r2SCAN+U+rVV10 predicts that WSF₄ (Pca2₁, no. 29) has an electron density of states mass of 10 m_e, an effective density of conduction states at 300 K of 8.4e+20 per cm³, a distance to the next conduction band of 0.00 eV, a hole mass of 17 m_e, a hole density of states mass of 9.8 m_e and an effective density of valence states at 300 K of 7.8e+20 per cm³.
r²SCAN predicts that InMgF₅ (C2/c, no. 15) has an electron density of states mass of 0.58 m_e, an effective density of conduction states at 300 K of 1.1e+19 per cm³, a distance to the next conduction band of 2.45 eV, a hole mass of 6.3 m_e, a hole density of states mass of 7.9 m_e and an effective density of valence states at 300 K of 5.6e+20 per cm³.
r²SCAN predicts that Sn₂PtPdTi₂ (Pm, no. 6) has an electron density of states mass of 1.4 m_e, an effective density of conduction states at 300 K of 4e+19 per cm³, a distance to the next conduction band of 0.10 eV, a hole mass of 1.4 m_e, a hole density of states mass of 4.0 m_e and an effective density of valence states at 300 K of 2e+20 per cm³.
r²SCAN gives NbSrO₂N (Ima2, no. 46) an electron density of states mass of 0.81 m_e, an effective density of conduction states at 300 K of 1.8e+19 per cm³, a distance to the next conduction band of 0.22 eV, a hole mass of 0.55 m_e, a hole density of states mass of 2.1 m_e and an effective density of valence states at 300 K of 7.7e+19 per cm³.
r²SCAN predicts that Ti₄Sr₃RaO₁₂ (P4/mmm, no. 123) has an electron density of states mass of 2.4 m_e, an effective density of conduction states at 300 K of 9.6e+19 per cm³, a distance to the next conduction band of 0.00 eV, a hole mass of 2.2 m_e, a hole density of states mass of 5.9 m_e and an effective density of valence states at 300 K of 3.6e+20 per cm³.
r2SCAN+U gives W₂NbCrLi₄O₁₂ (P1, no. 1) an electron density of states mass of 3.9 m_e, an effective density of conduction states at 300 K of 1.9e+20 per cm³, a distance to the next conduction band of its spin of 0.01 eV, a hole mass of 8.5 m_e, a hole density of states mass of 10 m_e and an effective density of valence states at 300 K of 8.1e+20 per cm³.
r2SCAN+U predicts that TiFe₂O₅ (Cmc2₁, no. 36) has an electron density of states mass of 18 m_e, an effective density of conduction states at 300 K of 1.9e+21 per cm³, a distance to the next conduction band of its spin of 0.00 eV, a hole mass of 3.2 m_e, a hole density of states mass of 4.3 m_e and an effective density of valence states at 300 K of 2.2e+20 per cm³.
r2SCAN+rVV10 gives PdCsCl₃ (Ibam, no. 72) an electron density of states mass of 5.0 m_e, an effective density of conduction states at 300 K of 2.8e+20 per cm³, a distance to the next conduction band of 0.00 eV, a hole mass of 8.3 m_e, a hole density of states mass of 6.3 m_e and an effective density of valence states at 300 K of 4e+20 per cm³.
r2SCAN+rVV10 predicts that C₁₆H₁₆ClNO₄ (Cc, no. 9) has an electron density of states mass of 13 m_e, an effective density of conduction states at 300 K of 1.2e+21 per cm³, a distance to the next conduction band of 0.00 eV, a hole mass of 14 m_e, a hole density of states mass of 8.9 m_e and an effective density of valence states at 300 K of 6.7e+20 per cm³.
r²SCAN predicts that NiAs-type MgSe (P6₃/mmc, no. 194) has an electron density of states mass of 0.60 m_e, an effective density of conduction states at 300 K of 1.2e+19 per cm³, a distance to the next conduction band of 3.96 eV, a hole mass of 1.4 m_e, a hole density of states mass of 3.1 m_e and an effective density of valence states at 300 K of 1.4e+20 per cm³.
r2SCAN+rVV10 gives LiHg2Br5 (P1) an electron density of states mass of 0.59 m_e, an effective density of conduction states at 300 K of 1.1e+19 per cm³, a distance to the next conduction band of 1.43 eV, a hole mass of 2.9 m_e, a hole density of states mass of 8.4 m_e and an effective density of valence states at 300 K of 6.1e+20 per cm³.
r2SCAN+rVV10 gives C4H5ON2Br (P-1) an electron density of states mass of 6.7 m_e, an effective density of conduction states at 300 K of 4.4e+20 per cm³, a distance to the next conduction band of 0.04 eV, a hole mass of 3.5 m_e, a hole density of states mass of 3.5 m_e and an effective density of valence states at 300 K of 1.6e+20 per cm³.